- HfSi3C4 in R3m: RPBE unit cell volume (hexagonal axes, 24 atoms) 290.0 Å³, volume per atom 12.08 Å³
- intermetallic TaNbWRe in No. 216: r2SCAN meta-GGA unit cell volume (Z = 4) 263.8 Å³
- SiO2 in No. 15: PET-OMAD-S+D3(BJ) (machine-learned potential) unit cell volume 333.0 Å³, number of atoms in the cell 24
- La2RhAl4Ge2 in I4/mmm: MACE-MPA-0 (machine-learned potential) unit cell volume 381.4 Å³, number of formula units Z 2
- mercury sulfide (HgS) in No. 36: GGA-PBEsol unit cell volume 204.3 Å³, number of formula units Z 4, volume per atom 25.54 Å³
- AgCuHgSnTe4 in No. 82: PET-OMAD-S (machine-learned potential) unit cell volume 500.3 Å³, number of atoms in the cell 16
- hexagonal Laves phase YOs2: r²SCAN+D4 unit cell volume 213.2 Å³, number of atoms in the cell 12
- ScPtZn in P-62m: DFT-LDA unit cell volume 148.2 Å³, number of formula units Z 3, volume per atom 16.46 Å³
- SnTe in Pm-3m: GGA-PBEsol unit cell volume (2 atoms) 55.27 Å³
- InGa2Al3Sb2P4 in P1: r2SCAN meta-GGA unit cell volume 286.0 Å³, number of formula units Z 1
- SiC in No. 194: non-SCC DFTB (tight binding) unit cell volume (Z = 2) 46.02 Å³, volume per atom 11.50 Å³
- Li2In2SiS6 in No. 9: r²SCAN+rVV10 unit cell volume (44 atoms) 958.3 Å³, volume per atom 21.78 Å³
- intermetallic YNi3Ag2 in No. 191: MACE-MPA-0 (machine-learned potential) unit cell volume 98.71 Å³, number of atoms in the cell 6, volume per atom 16.45 Å³
- InB3O6 in No. 72: r2SCAN meta-GGA unit cell volume (Z = 4) 370.0 Å³
- In2Ga2NSb3 in R3m: r2SCAN meta-GGA unit cell volume (hexagonal axes, 24 atoms) 661.5 Å³
- intermetallic W3Au in No. 225: GGA-PBEsol unit cell volume 257.8 Å³, number of formula units Z 4, volume per atom 16.11 Å³
- BiInSb2S6 in No. 44: HSE06 hybrid DFT unit cell volume (Z = 2) 471.3 Å³
- intermetallic W3Cr5 in No. 123: PET-OMat-S (machine-learned potential) unit cell volume (8 atoms) 106.8 Å³
- CrB-type ScSi: GGA-PBEsol unit cell volume (8 atoms) 141.2 Å³, volume per atom 17.65 Å³
- YBiO4 in C2/c: GGA-PBEsol unit cell volume (24 atoms) 313.2 Å³
- intermetallic NiAg2Cu3Sn6 in No. 156: r2SCAN meta-GGA unit cell volume (Z = 1) 237.0 Å³
- Ba2Mg2GeN4 in Ibam: r2SCAN meta-GGA unit cell volume (36 atoms) 564.1 Å³, volume per atom 15.67 Å³
- Ta3NbRu4 in Pmmm: MACE-MPA-0 (machine-learned potential) unit cell volume (8 atoms) 129.5 Å³
- intermetallic Au2AgCu2Sn in No. 115: r2SCAN meta-GGA unit cell volume (Z = 1) 114.8 Å³, volume per atom 19.14 Å³